monoclinic Mn5Fe2 [C2/m] by DFT-r2SCAN -> unit cell volume 186.8 Å³, number of atoms in the cell 14
VHI [P63/mmc] by SevenNet-0 (machine-learned potential) -> volume of the unit cell 139.3 Å³, number of formula units Z 2
Cs2HAuCl6 [I4/mmm] by DFT-PBEsol -> unit cell volume 555.1 Å³, number of formula units Z 2, volume per atom 27.75 Å³
LaPd3Ge [Cmcm] by DFT-r2SCAN -> cell volume V 385.8 Å³, number of formula units Z 4
tetragonal Rb3TiF7 [P4/mbm] by DFT-PBE -> unit-cell volume (Z = 2) 416.0 Å³
LuPdGa2 [Cmcm] by DFT-r2SCAN -> unit cell volume (Z = 4) 282.1 Å³
TiTaTc2 [Fm-3m] by DFT-r2SCAN -> unit cell volume 245.9 Å³, number of atoms in the cell 16
tetragonal Ti2NbCN2 [I4mm] by DFT-PBEsol -> volume of the conventional unit cell (Z = 2) 119.2 Å³, volume per atom 9.935 Å³
monoclinic GaAl6NAs6 [Cm] by DFT-PBEsol -> unit cell volume 574.9 Å³, number of atoms in the cell 28, volume per atom 20.53 Å³
ZrCuAg2 [I-4m2] by DFT-PBEsol -> volume of the conventional unit cell 132.2 Å³, number of atoms in the cell 8
Li4Fe3GaO8 [R-3m] by r2SCAN+U -> volume of the unit cell (hexagonal axes) 435.4 Å³, number of atoms in the cell 48
TlZn4Sb3O12 [R3] by DFT-r2SCAN -> unit-cell volume (hexagonal axes) 759.6 Å³, number of formula units Z 3
monoclinic Rb3ScPu2S6 [C2/m] by r2SCAN+rVV10 -> volume of the unit cell 646.3 Å³, number of formula units Z 2
orthorhombic MoSeTe [Pmn21] by rVV10 -> volume of the conventional unit cell 298.4 Å³, number of formula units Z 4
orthorhombic YInGaN3 [Imm2] by PET-OMat-S (machine-learned potential) -> cell volume V 151.7 Å³, number of atoms in the cell 12
hexagonal In19Se18 [P-6m2] by r2SCAN+rVV10 -> unit cell volume (37 atoms) 1185 Å³